DFT results

Compound  Space group  System  Method  κ_L along c at room temperature (r2SCAN-BTE) [W/mK]
Ca2O4Zr  Pbca  temperature: 300  DFT-r2SCAN  4.50